At the DFT-r2SCAN level, rhombohedral Pt2ZnGa4 (R-3m, #166) shows an occupation n_4p per Ga atom of 2.1 and a mean energy of the filled gallium 4p states measured from the Fermi level of -3.77 eV.
At the DFT-r2SCAN level, orthorhombic Sc2IrPdIn4 (Amm2, #38) shows an absorption cross section per unit volume of a small sphere in water from 400 to 700 nm of 15 μm²/μm³ and an absorption cross section per unit volume of a small sphere in water from 700 to 1350 nm of 5.5 μm²/μm³.
According to r2SCAN+rVV10, cubic Cs4Pb3Ge (P-43n, #218) has a net magnetic moment μ of 0.00 μB/atom.
According to r2SCAN+SOC, Zn2Ge2AsP3 (C2) has a thermoelectric power of the undoped crystal along its lowest-resistivity direction at 900 K of -85 μV K⁻¹, a Seebeck coefficient S of the undoped material at 900 K along the axis of second-highest conductivity of -48 μV K⁻¹ and a thermoelectric power of the undoped crystal along its least conducting principal axis at 900 K of -69 μV K⁻¹.
According to DFT-r2SCAN, hexagonal Sc2Fe3Cu (P63/mmc, #194) has a hyperbolic bandwidth of 0.00 eV and a mean imaginary part of the interband dielectric function from 800 to 2500 nm of 46.
According to DFT-r2SCAN, tetragonal HfTaV2Ge2 (P4mm, #99) has a Fermi-level DOS projected onto Hf 5d orbitals (per eV per Hf atom) of 0.44, a Fermi-level DOS projected onto Ta 5d orbitals (per eV per Ta atom) of 0.62, a Fermi-level DOS projected onto V 3d orbitals (per eV per V atom) of 0.56, a Fermi-level DOS projected onto Ge 4s orbitals (per eV per Ge atom) of 0.004 and a Fermi-level DOS projected onto Ge 4p orbitals (per eV per Ge atom) of 0.062.
At the DFT-r2SCAN level, tetragonal CaMg4Pd5 (P4/mmm, #123) shows an average volume per atom of 16.8 A^3/atom.
According to DFT-r2SCAN, tetragonal Y2Hf2O5S2 (I4/mmm, #139) has a mean Y Bader volume of 13.2 Å3, a mean Hf Bader volume of 10.9 Å3, a mean O Bader volume of 15.9 Å3 and a mean S Bader volume of 24.9 Å3.
At the r2SCAN shifted to the HSE06 gap level, rhombohedral ZnTcF6 (R-3, #148) shows a direct optical absorption onset E_onset at 1 μm⁻¹ of 5.46 eV, a calculated energy difference ΔE (absorption onset minus band gap) of 1.27 eV, a direct optical absorption onset E_onset at 10 μm⁻¹ of 6.40 eV, a direct contribution to the absorption coefficient at 589 nm of 0.00 per μm and an ideal solar cell efficiency η (thickness L = 0.5 μm, direct absorption) of 0.0 %.
At the DFT-PBEsol level, rhombohedral Rb3K2AgBi2 (R-3m, #166) shows a ΔE_f of -0.35 eV per atom.
According to r2SCAN+U, monoclinic RaMn(SO4)2 (C2/m, #12) has an avg. Bader charge (Ra) of 1.76 e, an avg. Bader charge (Mn) of 1.66 e, an avg. Bader charge (S) of 4.09 e and an avg. Bader charge (O) of -1.45 e.
At the r2SCAN+SOC level, n-type carriers in tetragonal Ti2Pt2InSb (I-42d, #122) (remark: The undoped crystal's own electrons and holes change the coefficient by 10 μV/K or more up to 10¹⁸ per cm³ at 600 K and up to 10¹⁹ at 900 K, and the second set's often at heavier doping and lower temperature too. Those values, of which some even have their sign reversed, hang on the gap, and on giving electrons and holes the same relaxation time) shows a thermoelectric power at 600 K and a carrier density of 1e+18 cm⁻³ of -715 μV K⁻¹, a thermoelectric power at 600 K and a carrier density of 1e+19 cm⁻³ of -546 μV K⁻¹, a thermoelectric power at 600 K and a carrier density of 1e+20 cm⁻³ of -351 μV K⁻¹ and a thermoelectric power at 600 K and a carrier density of 1e+21 cm⁻³ of -171 μV K⁻¹.
According to DFT-r2SCAN, orthorhombic AgScSbS4 (Imma, #74) has a mean imaginary part of the interband dielectric function from 800 to 2500 nm of 1.5.
According to DFT-r2SCAN, hexagonal Zr5InBi3 (P63/mcm, #193) has an ε_2^inter(3 eV) of 13 and an ε_2^inter(5 eV) of 14.
According to DFT-r2SCAN, orthorhombic SrScO(BO3) (Pnma, #62) has an rms vibrational amplitude of strontium along a single axis at T = 0 K of 0.039 Å, an rms vibrational amplitude of scandium along a single axis at T = 0 K of 0.042 Å, an rms vibrational amplitude of boron along a single axis at T = 0 K of 0.052 Å and an rms vibrational amplitude of oxygen along a single axis at T = 0 K of 0.057 Å.
According to DFT-PBEsol, tetragonal TaNb2Mo5 (I4/mmm, #139) (-1.5% biaxial strain in the (001) plane, other dimensions held) (remark: without LO-TO splitting) has a highest-frequency Γ mode without LO–TO splitting of 272 cm^-1.
At the DFT-r2SCAN level, a neutral vacancy on the Mn sublattice (V(Mn)) (site 2 of 2) in rhombohedral LaMn4Se8 (R-3m, #166) (26-atom cell, from the pure elements) (remark: doubtful) shows a ΔE_f of 3.89 eV.
According to DFT-r2SCAN, the 119Sn Mössbauer resonance in trigonal Hf3SnCN (P-3m1, #164) has a Sn isomer shift relative to CaSnO3 or SnO2 of 1.95 mm/s, a Mössbauer quadrupole splitting of tin of 2.20 mm/s, a tin electric field gradient (V_zz) of -26.6 ×10²¹ V/m² and a η_Q(Sn) of 0.00.
At the DFT-PBEsol level, rhombohedral Mg2HgZn2Se5 (R3m, #160) (+3% uniaxial strain along [11-20], other dimensions held) shows a lowest zone-centre optic mode frequency (negative when imaginary) of 22.09 cm^-1.
At the DFT-r2SCAN level, Y2Bi2O7 (Fd-3m) shows a reflectivity for light of wavelength 450 nm of 17 %, a reflectivity for light of wavelength 550 nm of 23 %, a reflectivity for light of wavelength 633 nm of 18 % and a reflectivity for light of wavelength 650 nm of 18 %.
According to DFT-PBEsol, Al2AsSb (P-4m2) has a lowest zone-centre optic mode frequency (negative when imaginary) of 73.25 cm^-1.
At the HSE06+SOC level, the InAlP (In fraction 0.5625)/AlAs heterojunction grown on AlAs(110) shows a conduction band offset ΔE_c (positive if lower in In0.5625Al0.4375P) of -0.00277 eV, a valence band offset ΔE_v (positive if lower in AlAs) of -0.140 eV, a calculated bandgap of In0.5625Al0.4375P of 2.13 eV and a calculated bandgap of AlAs of 1.99 eV.
According to DFT-HSE06, rhombohedral NaBa3RuO6 (R-3c, #167) has a calculated direct band gap of 2.95 eV.
According to r2SCAN+rVV10 with HSE06 band edges, a film of TiAl(101) on corundum-structured Al2O3(01−12) has a Schottky barrier to the conduction band of 3.46 eV.